{"compound": "tetragonal KUOsO₆", "space_group": "P4/nmm", "method": "DFT-r2SCAN", "cell volume V [Å³]": 260.5, "number of atoms in the cell": 18}
{"compound": "tetragonal Sr₂AlO₄", "space_group": "I4/mmm", "method": "DFT-r2SCAN", "cell volume V (14 atoms) [Å³]": 179.4}
{"compound": "monoclinic CoAsO₄", "space_group": "P2/m", "method": "r2SCAN+rVV10", "cell volume V [Å³]": 61.45, "number of formula units Z": 1, "volume per atom [Å³]": 10.24}
{"compound": "rhombohedral Sb₈Te₉", "space_group": "R3̄m", "method": "r2SCAN+D4", "cell volume V (hexagonal axes, Z = 3) [Å³]": 1672}
{"compound": "rhombohedral HfNbMoS₆", "space_group": "R3", "method": "rVV10", "remark": "not the ground state", "cell volume V (hexagonal axes) [Å³]": 546.8, "number of atoms in the cell": 27}
{"compound": "tetragonal ThMn₂Fe₂Si₄", "space_group": "P4mm", "method": "DFT-r2SCAN", "cell volume V [Å³]": 123.9, "number of atoms in the cell": 9}
{"compound": "tetragonal Ti₃MoGa₂", "space_group": "P4/mmm", "method": "DFT-PBEsol", "cell volume V (6 atoms) [Å³]": 92.18}
{"compound": "monoclinic LuInSe₂", "space_group": "Cm", "method": "PET-OMAD-S (machine-learned potential)", "cell volume V [Å³]": 209.0, "number of formula units Z": 2, "volume per atom [Å³]": 26.13}
{"compound": "orthorhombic NiFe₂O₄", "space_group": "Imma", "method": "DFT-r2SCAN", "cell volume V [Å³]": 578.5, "number of atoms in the cell": 56}
{"compound": "tetragonal Pb₂CGe", "space_group": "P4̄m2", "method": "DFT-r2SCAN", "cell volume V [Å³]": 100.1, "number of formula units Z": 1}
{"compound": "Sn5CdO6", "space_group": "P4mm", "method": "rev-vdW-DF2", "cell volume V [Å³]": 216.7, "number of atoms in the cell": 12}
{"compound": "Y3FeIn5", "space_group": "P-62m", "method": "DFT-PBEsol", "remark": "not the ground state", "cell volume V [Å³]": 206.7, "number of formula units Z": 1, "volume per atom [Å³]": 22.96}